intermetallic NbNiCo4 in F-43m, No. 216 was studied in r2SCAN, where its min. optical phonon freq. at Γ (imag. as negative) equals 98.13 cm⁻¹.
L12 Cu3Ag (at the lattice parameters of PdCu3) was studied in LDA, where its min. optical phonon freq. at Γ (imag. as negative) equals 147.8 cm⁻¹.
Within r2SCAN, In4SnO8 in C2/m (-0.8% uniaxial strain along [001]) is found to have a min. optical phonon freq. at Γ (imag. as negative) of 63.75 cm⁻¹, a direction-averaged optical dielectric constant of 4.028 and a n∞ (orientational average) of 2.007.
Al3BN4 in P-43m, No. 215 (under 6 GPa pressure) was studied in r²SCAN+D4, where its min. optical phonon freq. at Γ (imag. as negative) equals 352.1 cm⁻¹, its direction-averaged optical dielectric constant equals 4.443, its n∞ (orientational average) equals 2.108 and its linear birefringence (e-ray index minus o-ray index) equals 0.000.
Within PET-OMat-S (machine-learned potential), ordered In0.5Ga0.5N in R3m, No. 160 is found to have a min. optical phonon freq. at Γ (imag. as negative) of 65.22 cm⁻¹.
CaF2-type NiSi2 (uniaxial strain ε = +2% along [110]) was studied in optB88-vdW, where its min. optical phonon freq. at Γ (imag. as negative) equals 271.4 cm⁻¹.
K2Ca2BiAs (potassium calcium bismuth arsenide) in P4mm, No. 99 was studied in r2SCAN, where its min. optical phonon freq. at Γ (imag. as negative) equals 44.24 cm⁻¹, its direction-averaged optical dielectric constant equals 5.723 and its n∞ (orientational average) equals 2.392.
Within HSE06, Sr2ScNbO6 (strontium scandium niobium oxide) in R-3, No. 148 is found to have a min. optical phonon freq. at Γ (imag. as negative) of -25.92 cm⁻¹.